According to r2SCAN with HSE06 band edges, the point defect Hᵢ in monoclinic Hg₂Ge₂AsP₃ [#5] (in the growth that favours it most) has a defect formation enthalpy with the Fermi energy at midgap of 1.00 eV.

At the HSE level, Cs4BaCl6 [R-3c] shows a computed lowest direct bandgap of 6.39 eV.

According to r²SCAN, orthorhombic CoIr₂ [#71] has a volume of 13.2 Å³/atom.

According to r²SCAN, a neutral Zn vacancy in Zn3SeS2 [Cc] has a net moment change per monovacancy (ΔM_vac) of 0.00 μ_B.

At the r2SCAN and r2SCAN+rVV10 level, tetragonal Ag₂CuTaTe₄ [#111] (remark: signs depend on the cell's orientation) shows a purely electronic Pockels coefficient r63 of -0.84 pm/V and a purely electronic Pockels coefficient r41 of -0.76 pm/V.

According to r2SCAN+rVV10 and r2SCAN, rhombohedral Ba₃LaScS₆ [#167] has an electron Fröhlich parameter αe of 3.12, a polaronic binding energy of a conduction electron of 112 meV, a valence-band Fröhlich constant of 2.77 and a stabilisation energy of the hole polaron of 101 meV.

According to r²SCAN, the 193Ir Mössbauer spectrum of orthorhombic W₅RhIr₆ [#71] has a mean isomer shift δ with respect to metallic iridium of 0.73 mm/s.

At the r2SCAN+D3(BJ) level, trigonal Sn₃SeS₅ [#156] (+1.5% biaxial strain in the (0001) plane) shows an ε⊥ (normal to the (0001) plane) of -1.234 %.

According to LDA, a (110) film of Ga₂NP (about 9 Å thick (on the ordered crystal's own axes)) has a conduction band minimum below the vacuum level of 4.22 eV.

At the r2SCAN+U level, CsRbWF6 [P-31c] shows an on-site magnetic moment m_W of 0.96 μ_B and an on-site magnetic moment m_F of 0.03 μ_B.

At the PET-OMAD-S (machine-learned potential) level, Mg4TaPN6 [Cm] shows a volume of 12.1 Å³/atom.

According to r2SCAN+rVV10, tetragonal ordered YSb₀.₈P₀.₂ [#139] has a formation energy per atom of -1.46 eV per atom.

According to PBEsol+DMFT, V2P [I4/mcm] has a largest long-lived d-shell local moment in the paramagnetic state of 0.209 μ_B, a largest instantaneous d-shell magnetic moment of 1.870 μ_B and a quasiparticle mass renormalization of 1.272.

According to r2SCAN + SOC, electrons in orthorhombic BaYAuTeSe₂ [#63] (remark: The undoped crystal's own electrons and holes change the coefficient by 10 μV/K or more up to 10¹⁸ per cm³ at 900 K, and the second set's often at heavier doping and lower temperature too. Those values hang on the gap, and on giving electrons and holes the same relaxation time. r2SCAN usually makes a gap too narrow. HSE06 gives these bands a gap of 1.43 eV) has a maximum S²σ/τ at room temperature of 7.4 ×10¹⁰ W/(m K² s), a maximum S²σ/τ at 600 K of 18 ×10¹⁰ W/(m K² s) and a maximum S²σ/τ at 900 K of 29 ×10¹⁰ W/(m K² s).

At the r2SCAN+rVV10 level, Pd(001)/TiSi(001) (remark: this method failed its lab check) shows a work of separation W_sep of 4.26 J m-2, a work of adhesion (capped at twice the metal surface energy) of 4.20 J m-2 and a contact angle (CA) of 0 deg.

At the r²SCAN level, orthorhombic CaYSn₂ [#26] shows a per-atom electron population of the occupied Y(4d) states of 2.1, an occupied Y 4d band center relative to the Fermi level of -1.74 eV, a per-atom electron population of the occupied Sn(5s) states of 1.5, an occupied Sn 5s band center relative to the Fermi level of -7.54 eV, a per-atom electron population of the occupied Sn(5p) states of 3.2 and an occupied Sn 5p band center relative to the Fermi level of -2.32 eV.

At the HSE level, tetragonal Zr₂Pt₂AlSb [#122] shows an ε∞ of 14.9, a refractive index (RI) of 3.86, an optical anisotropy Δn of 0.014, a reflectance R (hν < Eg) of 0.347 and an electronic part of the polarisability (αel) of 24.6 Å³ per formula unit.

According to r²SCAN, orthorhombic Zr₂Fe₂Al [#65] has a single-crystal elastic constant C44 of 67.5 GPa, a single-crystal elastic constant C55 of 81.1 GPa and a single-crystal elastic constant C66 of 89.8 GPa.

At the r²SCAN level, monoclinic Mg₃AuIn [#12] shows an interband contribution to ε2 at 0.5 eV of 89, an interband contribution to ε2 at 0.75 eV of 48, an interband contribution to ε2 at 1 eV of 33, an interband contribution to ε2 at 1.25 eV of 26, an interband contribution to ε2 at 1.5 eV of 24 and an interband contribution to ε2 at 2 eV of 27.

According to r2SCAN+rVV10, LiOH(001) deposited on WO₃(001) has a work of separation W_sep of 0.157 J m-2, a shortest interatomic distance across the interface of 2.02 angstrom and an interface dipole of -1.64 eV.

At the r2SCAN+U level, monoclinic SrFeF₅ [#15] shows a single-crystal elastic constant C11 of 154 GPa, a single-crystal elastic constant C12 of 22.0 GPa, a single-crystal elastic constant C13 of 52.8 GPa, a single-crystal elastic constant C22 of 117 GPa, a single-crystal elastic constant C23 of 49.6 GPa and a single-crystal elastic constant C33 of 101 GPa.

At the r²SCAN level, tetragonal MgTi₂Co₂Ir₂Al [#115] shows a relative change in magnetic moment per unit volumetric strain, (dM/M)/(dV/V) of 1.95 and an incompressibility K of 184 GPa.

At the GGA-PBEsol level, Nb₂InC MAX phase shows a D(E) averaged from about 0.2 eV below to about 0.2 eV above EF of 0.442 states/eV per atom.

At the TPSS level, tetragonal Ca₂Au₄AgGa₃ [#115] (remark: doubtful: it includes the strain energy of another functional's geometry) shows a formation energy per atom of -0.47 eV per atom.